We ran DFT-r2SCAN on IrNi<sub>8</sub>S<sub>8</sub> (No. 225) and found that its Ni 3d orbital occupancy per atom is 8.8, its Ni 3d-band center vs. E<sub>F</sub> (occupied states) is -2.51 eV, its Ir 5d orbital occupancy per atom is 7.6, its Ir 5d-band center vs. E<sub>F</sub> (occupied states) is -3.90 eV, its S 3p orbital occupancy per atom is 4.6 and its S 3p-band center vs. E<sub>F</sub> (occupied states) is -5.46 eV. We ran DFT-r2SCAN on α-PbO2-type zinc fluoride and found that its Zn 3d orbital occupancy per atom is 10, its centre of gravity of the occupied Zn 3d states with respect to the top of the valence band is -2.81 eV, its F 2p orbital occupancy per atom is 5.8 and its centre of gravity of the occupied F 2p states with respect to the top of the valence band is -2.74 eV. When Mg3VIr4 (P4/mmm) is calculated with DFT-r2SCAN, the V 3d orbital occupancy per atom is 3.8, the V 3d-band center vs. E<sub>F</sub> (occupied states) is -2.85 eV, the Ir 5d orbital occupancy per atom is 8.3 and the Ir 5d-band center vs. E<sub>F</sub> (occupied states) is -2.73 eV. When Sc<sub>5</sub>GeTe<sub>5</sub> (No. 12) is calculated with r²SCAN+rVV10, the Sc 3d orbital occupancy per atom is 1.8, the Sc 3d-band center vs. E<sub>F</sub> (occupied states) is -2.85 eV, the Ge 4s orbital occupancy per atom is 1.5, the Ge 4s-band center vs. E<sub>F</sub> (occupied states) is -8.63 eV, the Ge 4p orbital occupancy per atom is 3.5 and the Ge 4p-band center vs. E<sub>F</sub> (occupied states) is -2.14 eV.